DFT results

According to r2SCAN+U, Mn(SeO₃)₂ (space group P2₁/c) has a Pugh's ratio B/G of 1.43, a longitudinal wave velocity of 4.41 km s⁻¹, a shear wave velocity of 2.66 km s⁻¹, an average sound velocity of 2.94 km s⁻¹, a Debye temperature θ_D of 363 K and a minimum lattice contribution to the thermal conductivity of 0.93 W/mK.
At the r2SCAN level, TaVRu (space group I4mm) (remark: metallic, and in good metals electrons carry most of the heat) shows a Pugh's ratio B/G of 2.31, a longitudinal wave velocity of 5.54 km s⁻¹, a shear wave velocity of 2.90 km s⁻¹, an average sound velocity of 3.25 km s⁻¹, a Debye temperature θ_D of 393 K and a minimum lattice contribution to the thermal conductivity of 1.0 W/mK.